Simulation summary

When Ir₇RhNi₂ in #156 (+3% uniaxial strain along [0001]) is calculated with LDA (remark: doubtful: the average over energy may be far from the value at the Fermi level itself, and can even change the other way), the density of states within about 0.2 eV of the Fermi level is 1.496 states/eV per atom.
We ran r²SCAN on the (0 0 1) Ba₂Ag₄In₃Sn surface in #115 (top layer a half-occupied layer of Ba, then In) and found that its work function is 2.00 eV.
We ran r²SCAN on SrMg₂Ni₂ in #139 and found that its quadrupole coupling size (Mg) is 1.30 MHz, its highest NQR line (Mg) is 0.391 MHz, its field gradient Vzz (Ni) is 1.54 ×10²¹ V/m², its field gradient's asymmetry (Ni) is 0.00, its quadrupole coupling size (Ni) is 6.05 MHz and its highest NQR line (Ni) is 3.02 MHz.
We ran r²SCAN on BaPbSO₆ in #149 and found that its formation energy is -1.43 eV/atom.